Within r²SCAN+rVV10 shifted to the HSE06 gap, monoclinic C10H9Br4N3Pt (P21/m, No. 11) is found to have an index of refraction at 589 nm along a principal axis tilted 24° from a of 2.08, a refractive index at 589 nm for light polarized along b of 2.25 and a n(589 nm) at 46° from c of 2.82.
rhombohedral MgMn(CO3)2 (R-3, No. 148) was studied in r²SCAN+U shifted to the HSE06 gap, where its refractive index for 589 nm light polarised normal to the c axis equals 1.78 and its refractive index along the c axis at 589 nm equals 1.57.
MgFe2O4 (Imma) was studied in r²SCAN+U shifted to the HSE06 gap, where its refractive index na at 589 nm equals 2.19, its refractive index at 589 nm for light polarized along b equals 2.18 and its refractive index along the c axis at 589 nm equals 2.24. Experimentally, MgFe2O4 (spinel, Fd-3m) has a refractive index of 2.35 (at 589 nm) and a refractive index of 2.38 (at 589 nm).
Within r²SCAN shifted to the HSE06 gap, orthorhombic SrPdF4 (Fddd, No. 70) is found to have a refractive index na at 589 nm of 1.68, a refractive index at 589 nm for light polarized along b of 1.56 and a refractive index along the c axis at 589 nm of 1.67.
rhombohedral Sn2SeS3 (R-3m, No. 166) was studied in r²SCAN+rVV10 shifted to the HSE06 gap, where its refractive index for 589 nm light polarised normal to the c axis equals 2.95 and its refractive index along the c axis at 589 nm equals 2.76.
Within r²SCAN shifted to the HSE06 gap, monoclinic ZnAuF6 (P21/c, No. 14) is found to have a n(589 nm) at 7° from c of 2.08, an index of refraction at 589 nm along a principal axis tilted 41° from a of 2.16 and a n (λ = 589 nm, E at 13° to b) of 2.21.
Within r²SCAN shifted to the HSE06 gap, rhombohedral NaPaN2 (R-3m, No. 166) is found to have a refractive index for 589 nm light polarised normal to the c axis of 2.66 and a refractive index along the c axis at 589 nm of 2.21.
C16H16Np (P21/c) was studied in r²SCAN+rVV10 shifted to the HSE06 gap, where its refractive index at 589 nm for light polarized along b equals 1.95, its n(589 nm) at 3° from c equals 1.95 and its refractive index at 589 nm nearly normal to the bc plane equals 2.01.
CePuO5 (C2/c) was studied in r²SCAN shifted to the HSE06 gap, where its refractive index at 589 nm normal to the bc plane equals 2.34, its refractive index along the c axis at 589 nm equals 2.62 and its refractive index at 589 nm for light polarized along b equals 2.69.
Within r²SCAN+U+rVV10 shifted to the HSE06 gap, monoclinic PbMn2Br6 (C2/m, No. 12) is found to have an index of refraction at 589 nm along a principal axis tilted 31° from a of 2.05, a refractive index at 589 nm for light polarized along b of 2.11 and a n(589 nm) at 41° from c of 2.17.
monoclinic Na2Er2O(BO3)2 (P21/c, No. 14) was studied in r²SCAN shifted to the HSE06 gap, where its index of refraction at 589 nm along a principal axis tilted 59° from a equals 1.74, its refractive index at 589 nm for light polarized along b equals 1.75 and its n(589 nm) at 31° from c equals 1.77.
Ba2AcPaAs4 (P2/m) was studied in r²SCAN+rVV10 shifted to the HSE06 gap, where its index of refraction at 589 nm along a principal axis tilted 3° from a equals 3.17, its principal refractive index at 589 nm (axis nearly normal to the ab plane) equals 3.29 and its refractive index at 589 nm for light polarized along b equals 3.47.
Within r²SCAN shifted to the HSE06 gap, YSiO2N (Cmcm) is found to have a refractive index na at 589 nm of 1.85, a refractive index at 589 nm for light polarized along b of 1.85 and a refractive index along the c axis at 589 nm of 1.94.
rhombohedral Tl2CaP2O6 (R-3m, No. 166) was studied in r²SCAN shifted to the HSE06 gap, where its refractive index for 589 nm light polarised normal to the c axis equals 1.98 and its refractive index along the c axis at 589 nm equals 1.96.
orthorhombic manganese tellurite (MnTeO3) (Pnma, No. 62) was studied in r²SCAN+U shifted to the HSE06 gap, where its refractive index na at 589 nm equals 2.13, its refractive index at 589 nm for light polarized along b equals 2.26 and its refractive index along the c axis at 589 nm equals 2.24.
Within r²SCAN shifted to the HSE06 gap, monoclinic CsSeO2Cl (P21/m, No. 11) is found to have a refractive index along the c axis at 589 nm of 1.66, a refractive index at 589 nm for light polarized along b of 1.79 and a refractive index at 589 nm normal to the bc plane of 2.24.